Calculated properties

Crystal & Symmetry & Theory & E_above_hull [meV atom⁻¹] & Cohesive energy per atom [eV/atom] & ρ$_{calc}$ [g/cm3] & Formation enthalpy with spin-orbit coupling [eV/atom] \\
\hline
AuLaBaTe$_{3}$ & P2$_{1}$/m, no. 11 & r²SCAN+rVV10 & 41 & 4.45 & 6.75 & -1.476 \\
U$_{2}$RaO$_{7}$ & I4$_{1}$/amd, no. 141 & DFT-r2SCAN & 0.0 & 6.59 & 8.59 & -3.398 \\